Simulation summary

## Hg3Bi2P4 [P31m]
r2SCAN+rVV10 results
volume of the conventional unit cell: 232.9 Å³
number of formula units Z: 1

## SrCu2Sb2 [No. 129]
GGA-PBEsol results
volume of the conventional unit cell: 218.2 Å³
number of formula units Z: 2
volume per atom: 21.82 Å³

## TiZn2Si [C2/m]
r²SCAN results
volume of the conventional unit cell: 112.1 Å³
number of atoms in the cell: 8

## LaPd6Ge4 [No. 187]
r²SCAN results
volume of the conventional unit cell: 184.8 Å³
number of formula units Z: 1

## Ba2InO3F [No. 129]
r²SCAN results
volume of the conventional unit cell: 243.1 Å³
number of atoms in the cell: 14

## La6UN8 [No. 225]
r²SCAN results
volume of the conventional unit cell: 1138 Å³
number of formula units Z: 4
volume per atom: 18.97 Å³

## MgHf4Te8 [No. 166]
r2SCAN+rVV10 results
volume of the conventional unit cell (hexagonal axes, Z = 3): 1149 Å³
volume per atom: 29.46 Å³

## Cs6BiTe [No. 38]
rev-vdW-DF2 results
volume of the conventional unit cell (Z = 2): 1095 Å³

## GaSCl [No. 109]
GGA-PBE results
volume of the conventional unit cell: 620.4 Å³
number of formula units Z: 8

## ordered Sn0.25Si0.25Ge0.5 [No. 156]
r²SCAN results
volume of the conventional unit cell (12 atoms): 299.1 Å³
volume per atom: 24.92 Å³

## thortveitite-type Ca2As2O7 [C2/m]
MACE-MPA-0+D3(BJ) (machine-learned potential) results
volume of the conventional unit cell: 322.0 Å³
number of atoms in the cell: 22
volume per atom: 14.63 Å³

## HfMo3Se2Te6 [P3m1]
BEEF-vdW results
volume of the conventional unit cell (Z = 1): 320.8 Å³
volume per atom: 26.74 Å³

## Ga2Al2B2As5P [No. 5]
HSE06 results
volume of the conventional unit cell: 458.7 Å³
number of formula units Z: 2
volume per atom: 19.11 Å³

## YSc2Ge4 [No. 71]
PET-OMat-S (machine-learned potential) results
volume of the conventional unit cell (Z = 2): 284.5 Å³

## NbVS5 [Pmn21]
PBE+U results
volume of the conventional unit cell: 407.9 Å³
number of formula units Z: 2

## ordered MgS0.5Te0.5 [No. 43]
MS0 results
volume of the conventional unit cell (32 atoms): 886.5 Å³

## Fe3Ge [Fm-3m]
GGA-PBEsol results
volume of the conventional unit cell: 181.0 Å³
number of formula units Z: 4

## Ba2RuSnO6 [P4/mmm]
GGA-PBE results
volume of the conventional unit cell (10 atoms): 140.8 Å³

## Zr3Si3C4Ge2 [No. 156]
rev-vdW-DF2 results
volume of the conventional unit cell: 190.8 Å³
number of formula units Z: 1

## K2HgO2 [No. 139]
r²SCAN results
volume of the conventional unit cell (Z = 2): 212.2 Å³
volume per atom: 21.22 Å³

## Li3Ga [No. 194]
r²SCAN results
volume of the conventional unit cell (Z = 2): 131.7 Å³
volume per atom: 16.46 Å³

## Mg3In2O6 [No. 12]
HSE06 results
volume of the conventional unit cell (22 atoms): 248.6 Å³
volume per atom: 11.30 Å³

## V2Ru [No. 12]
HSE06 results
volume of the conventional unit cell (Z = 2): 77.86 Å³

## TiNi3Pt [Cm]
EAM (force field) results
volume of the conventional unit cell: 126.1 Å³
number of formula units Z: 2